{"compound": "rutile-type ruthenium(IV) oxide", "method": "HSE06", "me* (lightest direction) [m₀]": 0.43, "maximum electron effective mass m*e,max over all directions [m₀]": 0.70, "density-of-states mass of conduction electrons [m₀]": 2.0, "effective conduction band density of states (300 K) [per cm³]": 7e+19, "effective mass (holes) [m₀]": 1.5, "smallest eigenvalue of the hole effective mass tensor [m₀]": 1.4}
{"compound": "Ag2 As2 Ca1 Li2", "space_group": "R-3m, #166", "method": "PET-OMAD-S (machine-learned potential)", "lowest ω_opt(Γ) (< 0 if imaginary) [cm⁻¹]": 57.00}
{"compound": "orthorhombic magnesium metasilicate perovskite", "system": "magnesium-site tantalum, 1 in 8", "method": "DD-RSH-CAM", "remark": "doubtful: the moment doesn't fit the electron count, so bands are partly filled on this k-mesh", "computed maximum gap around the Fermi energy [eV]": 6.255, "computed energy gap between occupied and unoccupied states [eV]": 0.000, "total spin magnetic moment of the cell [μB]": 1.25, "maximum site-projected spin moment [μB]": 0.941, "experimental value": "undoped MgSiO3 (enstatite, Pbca): band gap 8.8 eV (300 K, normal-incidence specular reflectance)"}
{"compound": "NaLiYb2F8", "space_group": "Cmcm", "method": "r2SCAN", "slope of Eg versus pressure [meV/GPa]": -1.2, "computed hydrostatic deformation potential of the gap (dE_g/dlnV) [eV]": 0.11, "computed logarithmic volume derivative of the minimum direct bandgap [eV]": 0.01, "volume scaling exponent of the magnetic moment": 0.00, "K [GPa]": 88.6}
{"compound": "S1 Sb1 Sc2", "space_group": "R-3m, #166", "method": "r2SCAN", "density of states within about 0.2 eV of the Fermi energy [states/eV per atom]": 0.458, "avg. Fermi velocity vF [10⁵ m/s]": 4.819}
{"compound": "CaIr2Ge2", "space_group": "I4/mmm", "method": "r²SCAN with spin–orbit coupling", "remark": "The undoped crystal's own electrons and holes change the coefficient by 10 μV/K or more up to 10²¹ per cm³ at 300 K, up to 10²¹ at 600 K and up to 10²¹ at 900 K, and the second set's often at heavier doping and lower temperature too. Those values, of which some even have their sign reversed, hang on the overlap, and on giving electrons and holes the same relaxation time", "a-axis electrical conductivity per relaxation time σ/τ of the undoped material at 300 K [×10¹⁸ per Ω m s]": 290, "a-axis electrical conductivity per relaxation time σ/τ of the undoped material at 600 K [×10¹⁸ per Ω m s]": 290, "a-axis electrical conductivity per relaxation time σ/τ of the undoped material at 900 K [×10¹⁸ per Ω m s]": 290, "σc/τ (undoped, 300 K) [×10¹⁸ per Ω m s]": 500, "σc/τ (undoped, 600 K) [×10¹⁸ per Ω m s]": 500, "σc/τ (undoped, 900 K) [×10¹⁸ per Ω m s]": 500}
{"compound": "Bi1 Fe2 In1 O6", "space_group": "R3, #146", "method": "r²SCAN+U", "cV(298 K) [J/(g K)]": 0.380}
{"compound": "Nb2Co3Ir3", "space_group": "P-6m2", "system": "193Ir Mössbauer spectrum", "method": "r2SCAN", "Ir isomer shift relative to Ir metal [mm/s]": 1.21}
{"compound": "RbLiWBr6", "space_group": "C2/c", "method": "r²SCAN+U+rVV10", "formation energy relative to the convex hull [meV atom⁻¹]": 51, "theoretical density [g cm⁻³]": 4.18}
{"compound": "Mn1 Ni9 Sc2", "space_group": "P4/mmm, #123", "method": "r2SCAN", "B0 [GPa]": 167}
{"compound": "B1 Nd2 Pd4 Rh2", "space_group": "P4/mmm, #123", "system": "(100) surface", "method": "r2SCAN", "specific surface energy [J/m^2]": 1.70}
{"compound": "Dy2Rh3Si5", "space_group": "C2/c", "method": "r2SCAN", "density of states at the Fermi energy [per eV per atom]": 0.37}